Computed values

We ran DFT-PBEsol on SrZrV2O8 in P-3m1 (remark: doubtful: two programs disagree under PBEsol) and found that its hole effective mass mh* harmonically averaged over directions is 1.994 m₀.